Calculations on Sr2AlTaO6 (space group I4/m) with PET-MAD-S 1.6 (machine-learned potential) yield a C44 of 127.0 GPa, a ν_VRH of 0.228, a longitudinal wave velocity of the polycrystalline aggregate of 7.025 km s⁻¹, a shear sound speed (polycrystalline) of 4.170 km s⁻¹ and an elastic Debye temperature θD of 603.8 K.
Calculations on rhombohedral calcium scandium hafnium oxide (CaSc2HfO6) (space group R-3, rhombohedral) with MACE-MPA-0 (machine-learned potential) yield a C44 of 28.81 GPa, a ν_VRH of 0.257, a longitudinal wave velocity of the polycrystalline aggregate of 6.052 km s⁻¹, a shear sound speed (polycrystalline) of 3.459 km s⁻¹ and an elastic Debye temperature θD of 470.4 K.
Calculations on tetragonal cesium indium chloride (Cs2InCl5) (space group I4mm, tetragonal) with hybrid DFT (HSE06) yield a C44 of 4.14 GPa, a ν_VRH of 0.323, a longitudinal wave velocity of the polycrystalline aggregate of 2.087 km s⁻¹, a shear sound speed (polycrystalline) of 1.066 km s⁻¹ and an elastic Debye temperature θD of 105.8 K.
Calculations on tetragonal Ba6ZnAu intermetallic (space group I4/mmm, tetragonal) with PET-MAD-S 1.6 (machine-learned potential) yield a C44 of 7.95 GPa, a ν_VRH of 0.283, a longitudinal wave velocity of the polycrystalline aggregate of 2.212 km s⁻¹, a shear sound speed (polycrystalline) of 1.217 km s⁻¹ and an elastic Debye temperature θD of 112.1 K.
Calculations on tetragonal NbRhPtPd intermetallic (space group P4mm, tetragonal) with PET-OMat-S (machine-learned potential) yield a C44 of 95.68 GPa, a highest Γ-point phonon frequency of the simulation cell of 256.3 cm^-1, a ν_VRH of 0.331, a longitudinal wave velocity of the polycrystalline aggregate of 4.757 km s⁻¹, a shear sound speed (polycrystalline) of 2.392 km s⁻¹ and an elastic Debye temperature θD of 318.9 K.
With MACE-MPA-0 (machine-learned potential), we obtain for trigonal Ga5InP3Sb3 (space group P3m1, trigonal) a C44 of 22.55 GPa, a ν_VRH of 0.296, a HV (empirical estimate) of 3.651 GPa, a longitudinal wave velocity of the polycrystalline aggregate of 4.150 km s⁻¹, a shear sound speed (polycrystalline) of 2.235 km s⁻¹ and an elastic Debye temperature θD of 249.6 K.
Calculations on rhombohedral AsSSc2 (space group R-3m, rhombohedral) with PET-OMat-S (machine-learned potential) yield a C44 of 70.91 GPa, a highest Γ-point phonon frequency of the simulation cell of 285.6 cm^-1, a ν_VRH of 0.241, a longitudinal wave velocity of the polycrystalline aggregate of 6.154 km s⁻¹, a shear sound speed (polycrystalline) of 3.596 km s⁻¹ and an elastic Debye temperature θD of 443.1 K.
With SevenNet-l3i5 (machine-learned potential), we obtain for tetragonal Mo4Cr intermetallic (space group I4/m, tetragonal) a C44 of 34.72 GPa, a ν_VRH of 0.421, a longitudinal wave velocity of the polycrystalline aggregate of 5.482 km s⁻¹, a shear sound speed (polycrystalline) of 2.023 km s⁻¹ and an elastic Debye temperature θD of 276.6 K.
Calculations on hexagonal GeNb3O6 (space group P6322, hexagonal) with MACE-MPA-0 (machine-learned potential) yield a C44 of 6.81 GPa and a ν_VRH of 0.401.
Calculations on trigonal Cd3Mg3Se4Te2 (space group P3m1, trigonal) with PET-OMAD-S+D3(BJ) (machine-learned potential) yield a C44 of 9.73 GPa, a ν_VRH of 0.388, a longitudinal wave velocity of the polycrystalline aggregate of 3.619 km s⁻¹, a shear sound speed (polycrystalline) of 1.546 km s⁻¹ and an elastic Debye temperature θD of 170.8 K.
Calculations on NbW3Ru2C3 (space group P3m1) with PET-MAD-S 1.6 (machine-learned potential) yield a C44 of 80.53 GPa, a ν_VRH of 0.364, a longitudinal wave velocity of the polycrystalline aggregate of 5.365 km s⁻¹, a shear sound speed (polycrystalline) of 2.482 km s⁻¹ and an elastic Debye temperature θD of 358.8 K.
With PET-MAD-S 1.6+D3(BJ) (machine-learned potential), we obtain for hcp argon (space group P63/mmc, hexagonal) a C44 of 1.26 GPa and a ν_VRH of 0.364. In the lab, Ar (solid, Fm-3m) shows a Poisson's ratio of 0.25 (0 K, sonic).
With DFT (PBEsol), we obtain for rhombohedral thallium chromium fluoride (TlCrF6) (space group R-3, rhombohedral) a C44 of 39.92 GPa, a maximum local spin moment of 2.408 Bohr magnetons, a ν_VRH of 0.192, a longitudinal wave velocity of the polycrystalline aggregate of 3.183 km s⁻¹, a shear sound speed (polycrystalline) of 1.965 km s⁻¹ and an elastic Debye temperature θD of 270.6 K.
With PET-OMat-S (machine-learned potential), we obtain for hexagonal tin cobalt germanide (SnCo3Ge2) (space group P6/mmm, hexagonal) a C44 of 66.16 GPa, a ν_VRH of 0.265, a longitudinal wave velocity of the polycrystalline aggregate of 5.553 km s⁻¹, a shear sound speed (polycrystalline) of 3.139 km s⁻¹ and an elastic Debye temperature θD of 423.2 K.
With DFT (PBEsol), we obtain for MgLuNO (space group P4/mmm) a C44 of 132.1 GPa, a ν_VRH of 0.190, a longitudinal wave velocity of the polycrystalline aggregate of 6.481 km s⁻¹, a shear sound speed (polycrystalline) of 4.008 km s⁻¹ and an elastic Debye temperature θD of 578.8 K.
Calculations on trigonal AsGa6P2Sb3 (space group P3m1, trigonal) with GAM yield a C44 of 31.67 GPa, a ν_VRH of 0.209, a HV (empirical estimate) of 5.318 GPa, a longitudinal wave velocity of the polycrystalline aggregate of 4.479 km s⁻¹, a shear sound speed (polycrystalline) of 2.717 km s⁻¹ and an elastic Debye temperature θD of 299.1 K.